Calculated properties

compound & space group & system & theory & remark & result \\
\hline
Ca3Cu2P4Zn2 (01-13) surface & #164 & Zn-terminated, with P beneath, from the bulk band edges & r²SCAN & - & surface electron affinity (EA) 3.01 eV \\
Im-3m Ta(110) on Pnma BaSi2O5(100), fit 2 & - & - & r2SCAN+rVV10 with HSE06 band edges & this method failed a lab check: a barrier's change between two metals on one substrate & electron Schottky barrier 1.44 eV; hole Schottky barrier 5.24 eV \\
pyrite N2Pt & - & substitutional Cd on the Pt site, sublattice concentration 1/16 & DD-r2SCANH+SOC & - & calculated largest gap near EF 0.971 eV; calculated energy gap between occupied and unoccupied states 0.000 eV \\
MoO3Sc & #2 & - & HSE & - & magnetic moment 0.00 μB per atom \\
BiOTi2 & #63 & - & r²SCAN & - & mean atomic volume 19.4 Å³/atom \\
GaLaNiPt & #160 & - & HSE & - & calculated bandgap energy 0.00 eV \\
BiF5Sr & #57 & - & r²SCAN & - & mean atomic volume 15.4 Å³/atom \\
Y2Ir5Zn5 & Pmmm & - & r²SCAN & - & PDOS(EF) of yttrium 4d orbitals per eV per atom of Y 0.60; PDOS(EF) of iridium 5d orbitals per eV per atom of Ir 0.69; PDOS(EF) of zinc 3d orbitals per eV per atom of Zn 0.024 \\